First-principles data

Al2GeTe4 (I-4) / r²SCAN+rVV10 and r²SCAN / averaged LO-phonon energy ELO 22 meV
CdGaSbTe (R3m) / r²SCAN+rVV10 and r²SCAN / averaged LO-phonon energy ELO 22 meV
ordered Sc0.125Ga0.875N (Cm) / r2SCAN meta-GGA / averaged LO-phonon energy ELO 90 meV